Simulation summary

1. ScIn$_{2}$GaN$_{4}$ (C2/m, monoclinic): PET-MAD-S 1.6 (machine-learned potential) unit cell volume 183.3 Å³, number of atoms in the cell 16, volume per atom 11.45 Å³
2. pyrite-type SiP$_{2}$ (Pa-3, cubic): PBE+D3 unit cell volume 186.9 Å³, number of atoms in the cell 12, volume per atom 15.58 Å³
3. rock-salt AlSb (Fm-3m): PBEsol unit cell volume 185.2 Å³, number of atoms in the cell 8
4. AuTi$_{15}$O$_{32}$ (P-1, triclinic): r²SCAN unit cell volume 506.9 Å³, number of formula units Z 1, volume per atom 10.56 Å³
5. Ni$_{3}$In$_{2}$Bi (P6/mmm, hexagonal): HSE06 unit cell volume 105.2 Å³, number of formula units Z 1
6. CoPt$_{2}$Pd$_{3}$ (R32, rhombohedral): HSE06 unit cell volume (hexagonal axes, 18 atoms) 264.8 Å³
7. La$_{2}$RhAu$_{3}$ (Pmm2, orthorhombic): r²SCAN unit cell volume 145.3 Å³, number of formula units Z 1, volume per atom 24.22 Å³
8. KZrF5 (Immm): SevenNet-0 (machine-learned potential) unit cell volume (Z = 2) 297.7 Å³
9. CsHgBr$_{3}$ (Pm-3m, cubic): r2SCAN+rVV10 unit cell volume 171.0 Å³, number of atoms in the cell 5
10. SrAg$_{2}$SnSe$_{4}$ (P3$_{1}$21, trigonal): HSEsol unit cell volume 674.2 Å³, number of atoms in the cell 24
11. HfSe$_{2}$ (P2$_{1}$/c, monoclinic): MS0 unit cell volume (Z = 4) 279.6 Å³, volume per atom 23.30 Å³
12. ScW2Si2 (P4/mbm): r2SCAN+SOC unit cell volume 152.8 Å³, number of formula units Z 2, volume per atom 15.28 Å³
13. Cu3Au-type Pt$_{3}$Mg: LAK unit cell volume (4 atoms) 62.87 Å³
14. Mg3ZnO4 (Pm-3m): r²SCAN unit cell volume 75.29 Å³, number of formula units Z 1
15. Ga$_{2}$AlB$_{2}$N$_{5}$ (Imm2, orthorhombic): rVV10 unit cell volume 182.2 Å³, number of atoms in the cell 20
16. Pb$_{5}$STe$_{2}$Se$_{2}$ (Imm2, orthorhombic): SevenNet-l3i5 (machine-learned potential) unit cell volume 631.9 Å³, number of formula units Z 2, volume per atom 31.60 Å³
17. hematophanite (Pb$_{4}$Fe$_{3}$O$_{8}$Cl): r²SCAN unit cell volume 237.4 Å³, number of formula units Z 1, volume per atom 14.84 Å³
18. Li$_{2}$HfCl$_{6}$ (R-3, rhombohedral): SevenNet-l3i5+D3(BJ) (machine-learned potential) unit cell volume (hexagonal axes) 593.3 Å³, number of atoms in the cell 27, volume per atom 21.97 Å³
19. TlCuTiS3 (P21/m): r2SCAN+rVV10 unit cell volume 242.9 Å³, number of formula units Z 2
20. K2Li4BiSb (Pmm2): PBEsol+D3(BJ) (remark: doubtful: it relaxed to a cell whose proportions differ from the given one's by over 8%) unit cell volume 198.9 Å³, number of atoms in the cell 8
21. VWC$_{2}$ (P6$_{3}$/mmc, hexagonal): r²SCAN unit cell volume (Z = 2) 79.76 Å³
22. In2Ge3Sb2 (R-3m): r2SCAN+rVV10 unit cell volume (hexagonal axes, Z = 3) 567.6 Å³, volume per atom 27.03 Å³
23. MgSb5 (C2/m): r2SCAN+rVV10 unit cell volume 710.9 Å³, number of formula units Z 4
24. Ba$_{5}$Ga$_{5}$Si (P-6m2, hexagonal): PBEsol unit cell volume (Z = 1) 319.6 Å³
25. Co$_{2}$GeSi (P2$_{1}$, monoclinic): PET-OMat-S (machine-learned potential) unit cell volume 186.7 Å³, number of formula units Z 4
26. PuPt$_{2}$Si$_{2}$ (P4/nmm, tetragonal): r²SCAN (remark: not the ground state) unit cell volume 175.4 Å³, number of atoms in the cell 10
27. MgTi$_{4}$N$_{2}$S (P-6m2, hexagonal): r²SCAN unit cell volume 107.2 Å³, number of atoms in the cell 8
28. CaAl2Si2-type BaCd$_{2}$As$_{2}$: PET-OMAD-S (machine-learned potential) unit cell volume (5 atoms) 133.8 Å³, volume per atom 26.76 Å³
29. Sr$_{2}$FeO$_{3}$Cl (P4/nmm, tetragonal): r²SCAN unit cell volume 221.1 Å³, number of formula units Z 2
30. TiNiRuRh (Pmmm): r²SCAN unit cell volume (Z = 1) 52.52 Å³, volume per atom 13.13 Å³
31. MgLuCu$_{2}$ (Fm-3m, cubic): WC unit cell volume 271.4 Å³, number of formula units Z 4, volume per atom 16.96 Å³
32. Ir2Ga5 (C2/c): HSE06 unit cell volume (Z = 4) 453.7 Å³